DFT results

1. Sr2SnI6 (R-3m, no. 166), point defect In_Sn, 1 in 4: r2SCAN+D3(BJ) substitution energy 0.25 eV
2. NdNiSb2 (P4/nmm, no. 129): r2SCAN electric field gradient Vzz at Ni 0.72 ×10²¹ V/m², Ni quadrupolar asymmetry parameter ηQ 0.00, magnitude of the Ni quadrupole coupling constant 2.82 MHz, highest-frequency Ni NQR line 1.41 MHz
3. tetragonal TiAlN2(001) [rock salt (100)] on top of orthorhombic Ag3AsS4(010): r2SCAN+rVV10 d_min (film–substrate) 2.30 Å, interface dipole -3.02 eV
4. La2Pt3AgAl4 (P-4m2, no. 115): r2SCAN formation energy -1.01 eV atom⁻¹
5. hexagonal Zr5Ge3(0001) on top of rhombohedral Al2O3(0001): r2SCAN+rVV10 (remark: this method failed a lab check: work of separation) ideal work of separation (W_sep) 2.71 J/m^2
6. V3CrMn (Cmcm, no. 63): r2SCAN theoretical energy band gap 0.00 eV
7. NiPdAs (Pnma): r2SCAN worst-axis resistivity scaling figure of merit ρ0 × λ 12.6 ×10⁻¹⁶ Ω m²
8. Mn3B4 (Immm, no. 71): r2SCAN Fermi-level DOS projected onto Mn 3d orbitals (per eV per Mn atom) 0.45, Fermi-level DOS projected onto B 2p orbitals (per eV per B atom) 0.093
9. BaBi2CoO2(PO4)2 (P21/c, no. 14): r2SCAN+U Nv at 300 K 3.5e+20 per cm³, separation of the two highest valence bands in the VBM spin channel 0.00 eV, energy spacing ΔE between the α- and β-spin valence-band tops 0.27 eV
10. Ba3TaAs3O (Pnma, no. 62), point defect Ag_Ba: r2SCAN+rVV10, against HSE06's band edges depth of the defect's deepest level from the nearer band edge 0.13 eV, Ag acceptor level above the valence band maximum 0.13 eV
11. Mg4Au3Cu (R-3m, no. 166), point defect Ga_Au (14-fold site), 1 in 12: HSE06 substitution energy 0.91 eV
12. Ba2Ca2BiPO (I4mm, no. 107): HSE06 + spin-orbit coupling intrinsic electrical conductivity in the a direction divided by the relaxation time at 300 K 0.0014 ×10¹⁸ per Ω m s, intrinsic electrical conductivity in the a direction divided by the relaxation time at 600 K 0.14 ×10¹⁸ per Ω m s, intrinsic electrical conductivity in the a direction divided by the relaxation time at 900 K 0.77 ×10¹⁸ per Ω m s, relaxation-time-normalized electrical conductivity of the undoped crystal parallel to the c axis at 300 K 0.00010 ×10¹⁸ per Ω m s, relaxation-time-normalized electrical conductivity of the undoped crystal parallel to the c axis at 600 K 0.0090 ×10¹⁸ per Ω m s, relaxation-time-normalized electrical conductivity of the undoped crystal parallel to the c axis at 900 K 0.043 ×10¹⁸ per Ω m s
13. Cu2GeSe3 (copper germanium selenide) (Cc, no. 9), Cu-site vanadium, site 4a at 0.01 0.25 0.5, in the growth that favours it most: r2SCAN with HSE06 band edges E_f(q = +1, EF = E_VBM) 1.36 eV
14. MgSeO4 (magnesium selenate) (Pnma, no. 62), valence-band holes: r2SCAN + spin-orbit coupling 900 K Seebeck coefficient when doped to 1e+18 carriers per cubic centimeter 811 uV/K, 900 K Seebeck coefficient when doped to 1e+19 carriers per cubic centimeter 612 uV/K, 900 K Seebeck coefficient when doped to 1e+20 carriers per cubic centimeter 414 uV/K, 900 K Seebeck coefficient when doped to 1e+21 carriers per cubic centimeter 219 uV/K
15. Hf2CPo (P63/mmc, no. 194): PBEsol formation energy -0.68 eV atom⁻¹
16. Rb2PbGeCl6 (P1, no. 1): r2SCAN+rVV10 shifted to the HSE06 gap real part of the refractive index at 589 nm with the electric field 4° off the a axis 2.10, refractive index at 589 nm in a direction 58° from the b axis 2.11, refractive index (589 nm, 46° from c) 2.24